Computed values

According to SevenNet-0 (machine-learned potential), Ir3RuSe8 (#148) has a unit cell volume (hexagonal axes) of 675.8 Å³ and a number of atoms in the cell of 36.

At the vdW-DF3-opt1 level, Nb2WSi2 (#127) shows a unit cell volume (Z = 2) of 152.1 Å³.

At the PBEsol level, Co6Pd (#12) shows a unit cell volume (Z = 2) of 154.7 Å³.

At the r2SCAN+rVV10 level, Rb2AgLuI6 (#225) shows a unit cell volume of 1656 Å³ and a number of atoms in the cell of 40.

At the r2SCAN0 level, FeB-type YPt (#62) shows a unit cell volume of 175.5 Å³ and a number of atoms in the cell of 8.

According to r2SCAN+U, NiIr2O5 (#31) has a unit cell volume of 827.2 Å³ and a number of formula units Z of 10.

According to HSE06, AlIn3P3Sb (#6) has a unit cell volume of 210.4 Å³, a number of formula units Z of 1 and a volume per atom of 26.30 Å³.

According to HSE06, Ca2Si5N8 (Cc) has a unit cell volume (60 atoms) of 719.4 Å³.

At the SevenNet-0 (machine-learned potential) level, La2Si2O7 (P21) shows a unit cell volume of 516.9 Å³ and a number of formula units Z of 4.

At the PBEsol level, Ga5NAs4 (I-4) shows a unit cell volume (20 atoms) of 395.5 Å³ and a volume per atom of 19.77 Å³.

At the PET-OMat-S (machine-learned potential) level, Ba2TiPtO6 (#225) shows a unit cell volume (Z = 4) of 532.3 Å³.

According to r2SCAN, Fe3CoPt2Ni6 (#6) has a unit cell volume (Z = 1) of 141.7 Å³.